Ba4Ni [Fdd2, No. 43] | PBEsol+DMFT | electronic heat capacity coefficient γ 9.160 mJ/(mol K²)
B4MgMn2W [Pmmm, No. 47], at the lattice parameters of MgCrMn2B4 | PBEsol+DMFT | electronic heat capacity coefficient γ 14.072 mJ/(mol K²)